Computed values

Crystal & Space group & Method & Volume [Å³ per atom] \\
\hline
Rb$_{3}$CuCd$_{2}$Cl$_{9}$ & C2/m & r2SCAN+U+rVV10 & 26.2 \\
HfTi$_{2}$Ir$_{2}$In$_{3}$ & Amm2 & r²SCAN & 18.4 \\